Simulation summary

| Formula | Symmetry | Theory | E_form [eV/atom] |
|---|---|---|---|
| Zr2AuZn3 | Fmmm | r²SCAN | -0.42 |